1. Ti₅VIr₂ (No. 115): DFT (r2SCAN) energy above the convex hull 38 meV per atom, atomization energy per atom 5.90 eV atom⁻¹, D(EF) 0.81 per eV per atom, unenhanced Sommerfeld coefficient γ 15.28 mJ/(mol K²), density 9.17 g/cm^3, formation energy per atom including spin-orbit coupling -0.611 eV atom⁻¹
2. amorphous Si0.38Al0.33Hf0.29O1.84: r2SCAN+rVV10 (remark: a learned potential made the glass) vibrational entropy at 300 K 1.89 k_B per atom, zero-point energy 89.3 meV per atom
3. La₂ZnAl (No. 225): DFT (r2SCAN) energy above the convex hull 43 meV per atom, atomization energy per atom 3.59 eV atom⁻¹, D(EF) 0.97 per eV per atom, unenhanced Sommerfeld coefficient γ 9.12 mJ/(mol K²), density 5.62 g/cm^3
4. L12 titanium trialuminide (TiAl3) (No. 221): DFT (PBEsol) softest optical mode frequency at q = 0 (negative if unstable) 262.7 1/cm, mean linear expansion coefficient α at 300 K 11.62 ppm/K, macroscopic Grüneisen parameter at 300 K 1.622, heat capacity at 300 K under constant pressure 90.92 J/(mol K), standard entropy at 298.15 K 91.52 J/(mol K) [observed: TiAl3 (I4/mmm): linear thermal expansion coefficient = 14 10⁻⁶/K; TiAl3 (γ, I4/mmm): standard entropy = 94.6 J/(mol K) (298 K); TiAl3 (I4/mmm): heat capacity = 98.38 J/(mol K) (298 K)]